- HfNb2C3 (P-3m1): SevenNet-l3i5 (machine-learned potential) bulk modulus 271 GPa
- YAlSe3 (Ama2): r2SCAN meta-GGA (remark: signs depend on the cell's orientation) SHG coefficient d33 -12.9 pm/V, SHG coefficient d31 8.92 pm/V, SHG coefficient d32 -0.03 pm/V
- NaCa2ScBr8 (P2/m): r2SCAN+rVV10 E_form -2.07 eV atom⁻¹
- amorphous Si63Sc27Ti10 oxynitride with 19% N: a learned potential mass density 2.876 g/cc, atomic number density 76.458 atoms/nm³, mean cation coordination number 4.520
- Au4In (Imma, no. 74): r2SCAN meta-GGA absorptive part of the interband relative permittivity at 0.5 eV 66, absorptive part of the interband relative permittivity at 0.75 eV 55, absorptive part of the interband relative permittivity at 1 eV 43, absorptive part of the interband relative permittivity at 1.25 eV 24, absorptive part of the interband relative permittivity at 1.5 eV 20, absorptive part of the interband relative permittivity at 2 eV 15
- STeZn2 (P3m1, no. 156), -1.2% biaxial strain in the (11-20) plane: HSE06 hybrid DFT volume per atom 24.0 Å3/atom
- Br8Fe2La (Cm, no. 8): r2SCAN+U+rVV10 average partial charge on lanthanum by Bader partitioning 2.01 e, average partial charge on iron by Bader partitioning 1.29 e, average partial charge on bromine by Bader partitioning -0.58 e
- Mo2Pd3Pt (Pmm2): r2SCAN meta-GGA CIELAB lightness L* 82, a* coordinate in CIELAB color space 1, yellowness (b*) -4, C* 4
- AsTe2Zr2 (R-3m, no. 166): r2SCAN+rVV10 principal EFG component Vzz at the Zr site -2.51 ×10²¹ V/m², EFG asymmetry parameter η at the Zr site 0.00, magnitude of CQ(Zr) 10.7 MHz, highest Zr NQR frequency 3.21 MHz, principal EFG component Vzz at the As site -1.42 ×10²¹ V/m², EFG asymmetry parameter η at the As site 0.00
- PSiW2 (P4mm, no. 99): r2SCAN meta-GGA real part ε1 of the complex permittivity for 633 nm light 14, imaginary part of the relative permittivity at 633 nm 16
- melt-quenched amorphous Ge42Te58: r2SCAN+rVV10 (remark: a learned potential made the glass) harmonic lattice specific heat CV at 100 K 0.189 J g⁻¹ K⁻¹, harmonic lattice specific heat CV at 150 K 0.213 J g⁻¹ K⁻¹, harmonic lattice specific heat CV at 200 K 0.223 J g⁻¹ K⁻¹, harmonic lattice specific heat CV at 250 K 0.229 J g⁻¹ K⁻¹, harmonic lattice specific heat CV at room temperature 0.232 J g⁻¹ K⁻¹, harmonic lattice specific heat CV at 400 K 0.235 J g⁻¹ K⁻¹
- C12H20CoN2O12 (P-1, no. 2): r2SCAN+U+rVV10 single-crystal elastic constant C45 -6.6 GPa, single-crystal elastic constant C46 3.6 GPa, single-crystal elastic constant C56 -0.8 GPa